monoclinic Y2CuAl3 (Cm) by r2SCAN meta-GGA -> elastic tensor component C11 153 GPa, elastic tensor component C12 45.3 GPa, elastic tensor component C13 34.6 GPa, elastic tensor component C22 158 GPa, elastic tensor component C23 55.5 GPa, elastic tensor component C33 154 GPa